| Crystal | Symmetry | Case | Functional | Remark | Result |
|---|---|---|---|---|---|
| Mg3TeSe2 | Cc | interstitial Mg, in the growth that favours it most | r2SCAN+rVV10 with HSE06 band edges | further charges may be stable | formation energy at the VBM for charge state +2 -2.80 eV; formation energy at the VBM for charge state +1 -0.10 eV; formation energy at the VBM for charge state 0 3.01 eV |
| InAsS4 | I-4 | S-on-As antisite, in the growth regime where the defect forms most readily | r2SCAN+rVV10 with HSE06 band edges | - | formation energy at the VBM for charge state +1 0.45 eV; formation energy at the VBM for charge state 0 1.65 eV; formation energy at the VBM for charge state -1 3.23 eV |
| ZnAs | Pbca | interstitial H, in the growth that favours it most | r2SCAN with HSE06 band edges | - | formation energy at the VBM for charge state +1 1.32 eV; formation energy at the VBM for charge state -1 2.51 eV |
| Hg2ZnSe3 | Cc | Se vacancy, site 4a at 0.15 0.09 0.39, in the growth that favours it most | r2SCAN+rVV10 with HSE06 band edges | further charges may be stable | formation energy at the VBM for charge state +2 0.30 eV; formation energy at the VBM for charge state 0 1.17 eV |